Simulation summary

Within r2SCAN, YbFe4Ge2 (P42/mnm) is found to have a cell volume V of 212.1 Å³ and a number of formula units Z of 2.
Within r2SCAN+SOC, Rh5Sn (Cmmm) is found to have a cell volume V (12 atoms) of 175.6 Å³.
Within PBEsol, MgSe2Zn (P-4m2) is found to have a cell volume V of 96.96 Å³ and a number of atoms in the cell of 4.
Co3Pt (Imm2) was studied in PET-OMat-S (machine-learned potential), where its cell volume V (8 atoms) equals 97.89 Å³.